DFT results

Task: estimate the PET-MAD, on structures that it relaxed and DFT didn't result for BaZrN2 (001) in P4/nmm (remark: on (001)).
Answer: barrier to splitting gaseous H2O by a learned potential, which relaxed the structures 0.00 eV